DFT results

r²SCAN+rVV10 gives TlPdSe (space group #12) a bandwidth of hyperbolic dispersion of 0.01 eV and a mean interband ε″ (800–2500 nm) of 16.
r²SCAN predicts that Zr5SnSb3 (space group P63/mcm) has a bandwidth of hyperbolic dispersion of 0.00 eV and a mean interband ε″ (800–2500 nm) of 41.